Calculated properties

| Formula | Symmetry | Functional | Ru-projected spin moment magnitude from a calculation with spin-orbit coupling [μ_B] | O-projected spin moment magnitude from a calculation with spin-orbit coupling [μ_B] | Total spin magnetization with SOC [μB per formula unit] |
|---|---|---|---|---|---|
| monoclinic TlMgRu2O8 | C2/m | r²SCAN | 0.59 | 0.13 | 2.99 |